DFT results

We ran r²SCAN with HSE06 band edges on interstitial O in Bi3ScO6 [R-3] (in the growth that favours it most) (remark: further charges may be stable) and found that its formation energy (EF = Eg/2) is 0.49 eV.